Simulation summary

Task: estimate the r²SCAN result for Cu$_{2}$Mg(PO$_{4}$)$_{2}$ (P1, no. 1) (remark: without LO-TO splitting).
Answer: top zone-centre optical mode 1131 cm^-1

Task: estimate the r²SCAN result for ScHf4In (Cmmm).
Answer: magnetization M 0.1 μ_B/atom

Q: What does HSE06 give for thallium tungsten fluoride (Tl$_{3}$WF$_{6}$) (C2/m, no. 12)?
A: The maximum absolute site-projected moment within W spheres is 1.48 μB.

Q: What does r²SCAN give for GaBN$_{2}$ (P$\bar{4}$m2, no. 115) (+2% uniaxial strain along [110])?
A: The strain energy is 3.334 meV/atom and the stress along the uniaxial loading direction (positive for tension) is 6.701 GPa.

Q: What does r²SCAN+rVV10 give for the (111) surface of barium strontium calcium selenide (BaSrCa$_{2}$Se$_{4}$) (P2/m, no. 10) (BaSrCa$_{2}$Se$_{4}$-terminated, with BaSrCa$_{2}$Se$_{4}$ beneath)?
A: The mean of the two principal surface stresses (tension positive) is 0.9 N/m.

Task: estimate the r²SCAN result for potassium plutonium oxide (K$_{4}$PuO$_{5}$) (P$\bar{1}$, no. 2).
Answer: ΔE$_{hull}$ 6 meV/atom, cohesion energy 4.28 eV/atom, volumetric mass density 4.51 g/cc and E$_{form}$ (SOC) -2.246 eV/atom

Q: What does HSE06 give for CsRbGa$_{2}$As$_{2}$O$_{7}$ (Imm2, no. 44)?
A: The calculated band-gap energy is 5.0 eV.

Q: What does HISS give for the Rh-Ir-Cu compound RhIrCu$_{6}$ (P4/mmm, no. 123) (remark: doubtful)?
A: The electronic density of states near the Fermi level (within about 0.2 eV) is 0.505 states/eV per atom.

Q: What does HSE06 give for barium nickel oxide (Ba$_{3}$NiO$_{4}$) (R$\bar{3}$c, no. 167)?
A: The volume is 18 Å³ per atom.

Task: estimate the r²SCAN result for the Sc-Pd-In compound ScPd$_{14}$In (P4/mmm, no. 123).
Answer: CIELAB lightness L* 82, color coordinate a* 2, CIELAB b* 2 and C* value in CIELAB color space 3

Task: estimate the r²SCAN+rVV10 result for yttrium scandium carbide (Y$_{3}$ScC$_{2}$) (C2/m, no. 12).
Answer: N_4d(E$_{F}$) of Y in states/(eV·Y atom) 0.55, N_3d(E$_{F}$) of Sc in states/(eV·Sc atom) 0.42 and N_2p(E$_{F}$) of C in states/(eV·C atom) 0.055

Q: What does r²SCAN+U give for CuCd$_{2}$(PO$_{4}$)$_{2}$ (P$\bar{1}$, no. 2)?
A: The ΔE$_{hull}$ is 0.0 meV/atom and the volumetric mass density is 4.84 g/cc.

Q: What does r²SCAN give for ordered Sr$_{0.5}$Ca$_{0.5}$Zn$_{5}$ (Pmmm, no. 47)?
A: The mean net atomic charge of Sr from Bader analysis is 1.31 e, the mean net atomic charge of Ca from Bader analysis is 1.37 e and the mean net atomic charge of Zn from Bader analysis is -0.27 e.

Q: What does optB88-vdW give for the Hf-Cu-Sn compound HfCuSn (P6$_{3}$mc, no. 186)?
A: The volume is 19 Å³ per atom.

Task: estimate the r²SCAN+rVV10 result for PdSO$_{4}$ (Cc, no. 9).
Answer: second-order elastic constant C$_{11}$ 135 GPa, second-order elastic constant C$_{12}$ 52.1 GPa, second-order elastic constant C$_{13}$ 5.5 GPa, second-order elastic constant C$_{22}$ 133 GPa, second-order elastic constant C$_{23}$ 4.7 GPa and second-order elastic constant C$_{33}$ 31.5 GPa

Task: estimate the r²SCAN result for the La-Mg-Ru-In compound LaMgRuIn$_{3}$ (Pmma, no. 51).
Answer: N_5d(E$_{F}$) of La in states/(eV·La atom) 0.62, N_4f(E$_{F}$) of La in states/(eV·La atom) 0.088, N_4d(E$_{F}$) of Ru in states/(eV·Ru atom) 0.67, N_5s(E$_{F}$) of In in states/(eV·In atom) 0.038 and N_5p(E$_{F}$) of In in states/(eV·In atom) 0.41

Q: What does PET-OMat-S (machine-learned potential) give for Mg2Sc6O (Fm-3m) (-4.5% biaxial strain in the (110) plane, other dimensions held)?
A: The strain energy is 43.20 meV/atom and the avg. in-plane stress (+ = tension) is -8.031 GPa.

Q: What does optB86b-vdW give for AgSc2AsSe2 (I-4m2)?
A: The calculated band-gap energy is 1.0 eV.

Task: estimate the r²SCAN result for the (0001) surface of ZrNiAl (P-62m) (ending in Ni2Al3 over Zr3Ni).
Answer: E$_{vac}$ − E$_{F}$ 4.4 eV

Task: estimate the r²SCAN+rVV10 result for tetragonal ZrH$_{2}$(112) deposited on tetragonal BaO$_{2}$(001).
Answer: shortest nearest-neighbor distance across the interface 1.80 Å and interface dipole (ID) -1.40 eV

Q: What does DD-r²SCANH with spin-orbit coupling give for spinel-type Li$_{2}$MoO$_{4}$?
A: The E$_{g}$^dir − E$_{g}$ (DD-r2SCANH) is 0.05 eV.

Q: What does r²SCAN+rVV10 give for C$_{12}$H$_{10}$O$_{4}$PbS$_{2}$ (C2/c, no. 15)?
A: The mean Bader atomic volume of lead is 24.7 Å³, the mean Bader atomic volume of hydrogen is 6.0 Å³, the mean Bader atomic volume of carbon is 9.8 Å³, the mean Bader atomic volume of oxygen is 15.2 Å³ and the mean Bader atomic volume of sulfur is 28.3 Å³.

Q: What does r²SCAN give for calcium manganese oxide (Ca$_{6}$MnO$_{8}$) (Fm$\bar{3}$m, no. 225)?
A: The maximum local magnetic moment is 2.63 μB, the magnetization is 0.00 T and the energy by which FM order is favored over the best competing order is -1 meV per magnetic atom.

Q: What does r²SCAN give for lanthanum copper gold germanide (La$_{2}$CuAu$_{3}$Ge$_{4}$) (P$\bar{4}$m2, no. 115)?
A: The CIELAB lightness L* is 78, the color coordinate a* is 0.00, the CIELAB b* is 1 and the C* value in CIELAB color space is 1.

Q: What does r²SCAN shifted to the HSE06 gap give for Rb2Ni2PdS4 (Fmmm)?
A: The calculated absorption onset relative to the band gap is 0.31 eV, the optical absorption edge at 10 μm⁻¹ (direct transitions only) is 2.78 eV, the α at 589 nm (direct transitions only) is 0.00 per μm and the ideal solar cell efficiency for a 0.5 μm thick absorber with direct absorption only is 11.2 %.

Task: estimate the r²SCAN result for ordered PdGe$_{0.5}$Si$_{0.5}$ (P2$_{1}$/m, no. 11).
Answer: N(E$_{F}$) 0.25 per eV per atom

Q: What does r²SCAN give for Rb3Dy2ErO6 (C2/m)?
A: The effective electron mass in the b direction is 0.55 m₀, the effective mass of electrons along the crystallographic a axis is 0.55 m₀ and the effective electron mass along c* is 0.64 m₀.

Q: What does PBEsol give for the Co-Pt compound CoPt$_{3}$ (Pm$\bar{3}$m, no. 221)?
A: The enthalpy of formation is 0.0 eV/atom.

Task: estimate the r²SCAN+rVV10 result for the Sr-Pd-Pt-Bi compound SrPdPtBi$_{2}$ (P2$_{1}$/m, no. 11).
Answer: energy width ΔE of the hyperbolic window 0.00 eV and mean imaginary part of the interband dielectric function from 800 to 2500 nm 36

Q: What does r²SCAN give for the NiSi$_{2}$/Si(001) interface, with N segregation?
A: The interface energy is 0.69 J/m².

Q: What does GW (G₀W₀@HSE06) give for Cu2MoO4 (C2/c)?
A: The calculated band-gap energy is 2.2 eV.

Q: What does r²SCAN give for PbPd2Pa2S6 (P-1)?
A: The hole effective mass at 23° from the normal to the ac plane is 0.47 m₀, the effective mass of holes in a direction inclined at 25° to [10$\bar{1}$] is 2.6 m₀ and the effective mass of holes in a direction inclined at 8° to [011] is 12 m₀.